Simulation summary

HSE06 gives strontium carbide (SrC2) (Immm, No. 71) a calculated band-gap energy of 3.92 eV. r2SCAN+rVV10 shifted to the HSE06 gap predicts that Cs4Os2OCl10 (Pbca, No. 61) has a calculated E_onset − Eg of 0.03 eV, a direct absorption onset at α = 10 μm⁻¹ of 2.17 eV and a direct contribution to the absorption coefficient at 589 nm of 0.22 per μm. r2SCAN gives a (11-20)-oriented Hf2MnAl3 surface (R-3m, No. 166) a specific surface energy of 1.94 J/m2. r2SCAN predicts that CuNiCoSe4 (Imma) has a C44 of 35.9 GPa, a C55 of 37.3 GPa and a C66 of 33.7 GPa.